First-principles data

We ran r2SCAN meta-GGA on Co2FeSi [Fm-3m] and found that its exothermicity of reaction with solid S is 0.75 eV per S atom and its weight gain in the first step of sulfur uptake is 79.4 %.
When FeCo7 [Fm-3m] is calculated with r2SCAN meta-GGA (remark: the crystal is unstable), the exothermicity of reaction with solid S is 1.08 eV per S atom.